First-principles data

r2SCAN+rVV10 run on cubic LiZn(100) grown on hexagonal AlN(10-10) finished: shortest distance across the interface = 1.97 angstrom, interfacial dipole = -0.561 eV
r2SCAN meta-GGA run on Ti2Rh6B (space group Fm-3m) finished: phonon energy ħω below which 50% of the resistivity ρ(77 K) arises = 18 meV
r2SCAN meta-GGA run on Hf2ZrCoCu2Al3 (space group Amm2) finished: PDOS(E_F) of hafnium 5d orbitals per eV per atom of Hf = 0.96, PDOS(E_F) of zirconium 4d orbitals per eV per atom of Zr = 0.93, PDOS(E_F) of cobalt 3d orbitals per eV per atom of Co = 0.90, PDOS(E_F) of copper 3d orbitals per eV per atom of Cu = 0.18, PDOS(E_F) of aluminum 3p orbitals per eV per atom of Al = 0.36
r2SCAN meta-GGA run on Zr5Ni (space group Cm) finished: CIELAB lightness L* = 81, colour parameter a* = 0.00, yellowness (b*) = 2, chroma (C*_ab) = 2
DFT (PBEsol) run on Ca2RuH6(111) slab (space group Fm-3m), 8.2-Å-thick slab finished: VBM depth below vacuum = 4.0 eV
r2SCAN meta-GGA run on CsK2FeH6 (space group I4/mmm) finished: formation energy relative to the convex hull = 33 meV per atom, energy of cohesion = 2.28 eV per atom, theoretical density = 2.97 g/cc
r2SCAN+rVV10 run on ordered HgTe0.8Se0.2(10-11) slab (space group R3m), outermost layer a half layer of Hg, subsurface Te, Hg, Te, Hg, Te, Hg and Se finished: work function = 4.9 eV
r2SCAN meta-GGA run on Nd4Si2O7S3 (space group I41/amd) finished: average volume per atom = 16 A^3/atom
DFT (PBEsol) run on MoPt2 (space group Cmcm), neutral Pt vacancy, supercell of 36 atoms finished: DOS within ~0.4 eV of E_F = 0.609 states/eV per atom
r2SCAN+rVV10 run on Y2MnTe4 (space group Fd-3m) finished: mean onsite force constant of the yttrium atoms = 103 N/m, mean onsite force constant of the manganese atoms = 78 N/m, mean onsite force constant of the tellurium atoms = 86 N/m
optB86b-vdW run on MgZnZr2Bi2 (space group Imma) (remark: doubtful: it includes the strain energy of another functional's geometry) finished: MgZrBi–ZnZrBi mixing energy (P4/nmm endmembers as reference) = 10.16 meV per atom
r2SCAN meta-GGA run on BiTi8O7 (space group Cmmm) finished: total magnetic moment per atom = 0.1 μB per atom